Simulation summary

## brannerite-type MgV2O6 (space group C2/m)
r2SCAN+rVV10 results
effective mass of electrons: 2.80 m_0

## Ag1 Ga2 Li1 Te4 (space group I4̄2m)
BEEF-vdW results
remark: doubtful: the gap is so narrow that the bands may be inverted
effective mass of electrons: 0.07 m_0